Crystal & Symmetry & Method & Wavelength of the dip in reflectivity [nm] & Reflectance at the dip minimum [%] \\
\hline
Sn2PtSrSi & I4mm & r²SCAN & 660 & 50 \\
Al3PtMg3Ge2 & P-62m & r²SCAN & 480 & 53 \\
ZnMn2V & P4/mmm & r²SCAN & 600 & 47 \\
Sc2LaO4 & Fd-3m & r²SCAN & 650 & 2 \\
U2PH2S & P-3m1 & r²SCAN & 630 & 24 \\
Ni2SmGe2 & I4/mmm & r²SCAN & 580 & 36 \\
Sc2MnNi9 & P4/mmm & r²SCAN & 420 & 56 \\
Al6Ga12Ge & R-3 & r²SCAN & 460 & 77 \\
PtNi2Y2 & Immm & r²SCAN & 710 & 52 \\
Au2Ag3Sr3 & Cmcm & r²SCAN & 510 & 54 \\
TiTaNb2 & P4/mmm & r²SCAN & 540 & 44 \\
Pd3Zr2 & Cmcm & r²SCAN & 540 & 36 \\
Zn6PdRh & P4/mmm & r²SCAN & 520 & 39 \\
LaGaSi & P63/mmc & r²SCAN & 480 & 38 \\
Ti2PdC & P63/mmc & r²SCAN & 640 & 42 \\
LaY2ScSe4 & P2/m & r²SCAN & 400 & 7 \\
RhBiS2 & P3m1 & r²SCAN+rVV10 & 510 & 46 \\
Zn5Ag5Y2 & Pmmm & r²SCAN & 420 & 37 \\
Al9IrSr & P6_3/mmc & r²SCAN & 660 & 62 \\
CoFe2 & Cmmm & r²SCAN & 440 & 51 \\
Pt2PdRh8 & C2/m & r²SCAN & 410 & 75 \\
SrYCuSi3 & Fmmm & r²SCAN & 450 & 40 \\
Mg3Ag2In & P4/mmm & r²SCAN & 420 & 78 \\
Pd5La2 & Cccm & r²SCAN & 520 & 43 \\
ordered NiSb0.75As0.25 & P-6m2 & r²SCAN & 440 & 34 \\
IrCa2BaO5 & Immm & r²SCAN & 560 & 11 \\
Ti3AlN4 & Pm-3m & r²SCAN & 460 & 13 \\
AgBaSe2 & P4/mmm & r²SCAN+rVV10 & 470 & 11 \\
Ni9Mn2Zr & P4/mmm & r²SCAN & 720 & 55 \\
ordered Sr0.5Ca0.5Ni2Sn & P-6m2 & r²SCAN & 600 & 42 \\
Mg4Y3Sr & P4/mmm & r²SCAN & 390 & 45 \\
Al4CuPd2Y & R-3m & r²SCAN & 400 & 40 \\